Calculated properties

With r2SCAN, we obtain for TaWMo2 (space group #71) a DOS at the Fermi level of 0.38 per eV per atom.
With r2SCAN, we obtain for MgZrAg2 (space group Fm-3m) a DOS at the Fermi level of 0.41 per eV per atom.
Calculations on Ta3Co (space group Pm-3n) with r2SCAN yield a DOS at the Fermi level of 0.50 per eV per atom.
Calculations on Mg15In4Sn (space group #123) with r2SCAN yield a DOS at the Fermi level of 0.38 per eV per atom.
Calculations on CoNi2Cu (space group #166) with r2SCAN yield a DOS at the Fermi level of 0.83 per eV per atom.
With r2SCAN, we obtain for La2Co2Cu (space group #71) a DOS at the Fermi level of 0.50 per eV per atom.
Calculations on Pt3AuAs8 (space group #148) with r2SCAN yield a DOS at the Fermi level of 0.33 per eV per atom.
Calculations on Sc5ON4 (space group #71) with r2SCAN yield a DOS at the Fermi level of 0.14 per eV per atom.
With r2SCAN, we obtain for Rh6ZnAs4 (space group #187) a DOS at the Fermi level of 0.39 per eV per atom.
With r2SCAN+rVV10, we obtain for Cr2IrTe6 (space group #12) a DOS at the Fermi level of 0.51 per eV per atom.
With r2SCAN, we obtain for Sc12Co6Sn (space group #204) a DOS at the Fermi level of 0.41 per eV per atom.
Calculations on Ba2YBi2 (space group #72) with r2SCAN+rVV10 yield a DOS at the Fermi level of 0.39 per eV per atom.
Calculations on NiIr (space group P-6m2) with r2SCAN yield a DOS at the Fermi level of 1.16 per eV per atom.
Calculations on Ti4V2Ge3C3 (space group #15) with r2SCAN yield a DOS at the Fermi level of 0.48 per eV per atom.
With r2SCAN, we obtain for Sc4CoGa (space group #15) a DOS at the Fermi level of 0.68 per eV per atom.
With r2SCAN, we obtain for Ca5Cu3 (space group #140) a DOS at the Fermi level of 0.58 per eV per atom.
With r2SCAN, we obtain for GdRu3B2 (space group #191) a DOS at the Fermi level of 0.62 per eV per atom.
With r2SCAN, we obtain for V6Mo3Mn (space group P21/m) a DOS at the Fermi level of 0.81 per eV per atom.
Calculations on molybdenum iron boride (space group #127) with r2SCAN yield a DOS at the Fermi level of 0.38 per eV per atom.
Calculations on Ra4SbBr4 (space group #12) with r2SCAN+rVV10 yield a DOS at the Fermi level of 0.43 per eV per atom.
With r2SCAN+rVV10, we obtain for silver orthoborate (space group #194) a DOS at the Fermi level of 0.090 per eV per atom.
With r2SCAN, we obtain for Sc4PdPt2Au (space group #166) a DOS at the Fermi level of 0.55 per eV per atom.
With r2SCAN, we obtain for V4PtGa (space group #36) a DOS at the Fermi level of 0.65 per eV per atom.
Calculations on barium monosilicide (space group #63) with r2SCAN yield a DOS at the Fermi level of 0.24 per eV per atom.